Simulation summary

Task: estimate the r2SCAN meta-GGA result for magnesium tetraborate (MgB4O7) (Cmcm) (absolute temperature 600 K).
Answer: 3rd-order/2nd-order force ratio in percent for thermal displacements with classical statistics 14, percentage contribution of four-phonon processes to the scattering of heat-carrying phonons 5 and tunnelling contribution as a percentage of thermal conductivity 8

Q: What does r2SCAN+U give for λ-manganese dioxide (absolute temperature 300 K)?
A: The 3rd-order/2nd-order force ratio in percent for thermal displacements with classical statistics is 12, the percentage contribution of four-phonon processes to the scattering of heat-carrying phonons is 2 and the tunnelling contribution as a percentage of thermal conductivity is 1.

Task: estimate the r2SCAN meta-GGA result for WGe2 (Pnma) (at 600 K).
Answer: 3rd-order/2nd-order force ratio in percent for thermal displacements with classical statistics 17, percentage contribution of four-phonon processes to the scattering of heat-carrying phonons 9 and tunnelling contribution as a percentage of thermal conductivity 3

Q: What does r2SCAN+rVV10 give for Al5Sb3Te3 (Pmm2) (at 300 K)?
A: The 3rd-order/2nd-order force ratio in percent for thermal displacements with classical statistics is 18, the percentage contribution of four-phonon processes to the scattering of heat-carrying phonons is 17 and the tunnelling contribution as a percentage of thermal conductivity is 1.